Computed values

Compound; Symmetry; Method; Calculated direct gap Eg,dir with spin-orbit coupling included [eV]
skutterudite Sn3Ir2S3; R-3; r²SCAN; 0.99